First-principles data

Formula, Space group, Functional, Remark, Result
Hf₄FeIr₃, I4/mmm, r2SCAN, -, calculated SOC-corrected band gap 0.00 eV
"glassy aluminum scandium silicon oxide (Sc/(Al+Sc+Si) = 0.23, Si/(Al+Sc+Si) = 0.23)", -, r2SCAN, a learned potential made the glass, formation energy -3.193 eV/atom
TiRu₄Al₃, I4/mmm, r2SCAN, -, CIELAB lightness L* 69; CIELAB a* 1; b* (CIELAB color) -7; CIELAB chroma C* 7
CsAgTc2O8, C2/m, r2SCAN, -, 2p-projected electron count per O site in the occupied bands 4.7; normalized first moment of the occupied O 2p projected density of states about the VBM -3.09 eV